Calculated properties

KTlPbSe2 (No. 12) by r2SCAN+rVV10 → Bader volume averaged over K sites 21.8 Å^3, Bader volume averaged over Tl sites 33.8 Å^3, Bader volume averaged over Pb sites 31.2 Å^3, Bader volume averaged over Se sites 38.8 Å^3
Ca3Si2As4 (No. 15) by r2SCAN meta-GGA → b-axis electron effective mass 0.24 m_e, effective electron mass at 7° to the a direction 0.44 m_e, electron effective mass in a direction tilted 7 degrees from the perpendicular to the ab plane 3.9 m_e